crystal & symmetry & functional & remark & result \\
\hline
GaAuGeSe$_4$ & No. 82 & HSE06 & - & cell volume (14 atoms) 351.7 Å³; volume per atom 25.12 Å³ \\
La-Ni-Bi compound La$_6$Ni$_2$Bi & No. 71 & r2SCAN & - & cell volume 1099 Å³; number of atoms in the cell 36 \\
In$_2$GaAlP$_4$ (indium gallium aluminum phosphide) & No. 82 & r2SCAN+SOC & - & cell volume 365.9 Å³; number of formula units Z 2 \\
Rb2Zn3SiP4 & C222 & r2SCAN+rVV10 & - & cell volume 440.8 Å³; number of formula units Z 2 \\
Sr3ON4 & I4/mmm & r2SCAN+rVV10 & - & cell volume 253.3 Å³; number of atoms in the cell 16 \\
Sr$_2$YbMoO$_6$ (strontium ytterbium molybdenum oxide) & No. 14 & r2SCAN+U & - & cell volume (20 atoms) 273.4 Å³; volume per atom 13.67 Å³ \\
Ga3SeS2 & P-1 & LDA & - & cell volume 262.1 Å³; number of formula units Z 2 \\
TlAlS$_2$ (thallium aluminum sulfide) & No. 140 & r2SCAN & - & cell volume 381.8 Å³; number of formula units Z 4 \\
Cs2Li2NpS4 & C2/m & r2SCAN+rVV10 & - & cell volume 463.9 Å³; number of formula units Z 2 \\
Al$_2$NP & No. 156 & PET-OMAD-S (machine-learned potential) & - & cell volume (8 atoms) 119.4 Å³ \\
Hg$_3$Zn$_2$STe$_4$ & No. 8 & PBEsol & - & cell volume 601.3 Å³; number of atoms in the cell 20 \\
TiTaCo4Pt2 & Pmm2 & BEEF-vdW & - & cell volume 106.7 Å³; number of formula units Z 1; volume per atom 13.33 Å³ \\
ScFe$_4$P$_{12}$ (scandium iron phosphide) & No. 204 & r2SCAN & - & cell volume 460.4 Å³; number of atoms in the cell 34 \\
Hf$_3$Cr$_3$C$_4$ (hafnium chromium carbide) & No. 156 & r2SCAN & - & cell volume 129.1 Å³; number of atoms in the cell 10; volume per atom 12.91 Å³ \\
ScAu3 & I4/mmm & r2SCAN & - & cell volume 143.7 Å³; number of formula units Z 2 \\
AsSe$_2$S$_3$F & No. 1 & BEEF-vdW & doubtful: it relaxed to a cell whose proportions differ from the given one's by over 8% & cell volume (7 atoms) 205.1 Å³; volume per atom 29.30 Å³ \\
α-VNaO$_3$ & No. 15 & PBEsol & - & cell volume (Z = 8) 565.9 Å³ \\
Pd-Au-Cu-In compound PdAuCu$_2$In$_8$ & No. 139 & PBEsol & - & cell volume 512.6 Å³; number of atoms in the cell 24 \\
A15 AuNb$_3$ & - & r2SCAN & - & cell volume 141.7 Å³; number of formula units Z 2 \\
Mg-Au-Zn compound MgAuZn$_2$ & No. 119 & SOGGA11 & - & cell volume 134.7 Å³; number of atoms in the cell 8 \\
LiIn$_2$BiSe$_2$ (lithium indium bismuth selenide) & No. 119 & PBEsol & - & cell volume (Z = 2) 352.7 Å³; volume per atom 29.39 Å³ \\
MgCdSc8Zr2 & I4/mmm & PBEsol & - & cell volume (24 atoms) 543.9 Å³; volume per atom 22.66 Å³ \\
skutterudite IrAs$_3$ & - & PBE & - & cell volume (Z = 8) 632.6 Å³ \\
cubic SiAs$_2$ & - & revPBE+D3 & - & cell volume 211.6 Å³; number of formula units Z 4 \\
Ge$_3$As$_4$ & No. 227 & HSE06 & - & cell volume 1236 Å³; number of formula units Z 8 \\
SrRhO$_3$ (strontium rhodium oxide) & No. 194 & WC & - & cell volume 129.6 Å³; number of formula units Z 2; volume per atom 12.96 Å³ \\
Mn$_2$FeI$_6$ (manganese iron iodide) & No. 12 & r2SCAN+U+rVV10 & - & cell volume 601.4 Å³; number of atoms in the cell 18 \\
Sn$_4$O$_4$TeS$_3$ & No. 107 & r2SCAN+D3(BJ) & - & cell volume 407.9 Å³; number of formula units Z 2 \\
SSeTe2Zn4 & Amm2, #38 & Stillinger-Weber (force field) & - & cell volume 398.7 Å³; number of atoms in the cell 16 \\
CuNH$_3$Cl & No. 199 & r2SCAN+rVV10 & - & cell volume (48 atoms) 564.0 Å³ \\
BiCrMn$_6$O$_{12}$ (bismuth chromium manganese oxide) & No. 8 & PBE+U & - & cell volume (40 atoms) 438.4 Å³ \\
Nb-Co-Pt-Al compound Nb$_4$CoPt$_3$Al$_4$ & No. 6 & r2SCAN & - & cell volume 185.5 Å³; number of formula units Z 1; volume per atom 15.46 Å³ \\